DFT results

[PBEsol] rhombohedral MgLa2FeS6 (R-3, rhombohedral): lowest optical-branch frequency at the BZ center (negative for an imaginary mode) = 75.28 1/cm
[BEEF-vdW] monoclinic Bi4Sb2SeTe8 (Cm, monoclinic), isolated sheet, 2-layer (remark: doubtful): valence band maximum below the vacuum level = 5.4 eV